First-principles data

At the DFT-r2SCAN level, Na3Gd2(BO3)3 (Amm2) shows a volume of the conventional unit cell (Z = 2) of 386.9 Å³.
At the r2SCAN+rVV10 level, ZrP2 (Pnma) shows a unit cell volume (Z = 4) of 200.6 Å³.
According to MACE-MPA-0 (machine-learned potential), Au3GeSb (P-1) (remark: doubtful) has a cell volume of 222.9 Å³ and a number of formula units Z of 2.
At the PET-OMAD-S (machine-learned potential) level, Zr5TiSn2 (Pm) shows a volume of the unit cell of 167.3 Å³ and a number of formula units Z of 1.